DFT results

crystal  symmetry  system  method  mean O 1s BE (HSE06 with a core hole) [eV]
ThTiO4  I41/a, No. 88  element: O  HSE06, with a core hole and no reference  526.24